Au6CaSc5 in Immm, no. 71 / r²SCAN / number of 3d electrons per scandium atom in filled states: 1.9 / scandium 3d band centre (filled states only, Fermi level at zero): -2.39 eV / number of 5d electrons per gold atom in filled states: 9.6 / gold 5d band centre (filled states only, Fermi level at zero): -5.14 eV
K2Ca2NpO6 in C2/m / r2SCAN+U / number of 2p electrons per oxygen atom in filled states: 4.9 / VBM-referenced center of mass of the occupied O 2p partial DOS: -1.60 eV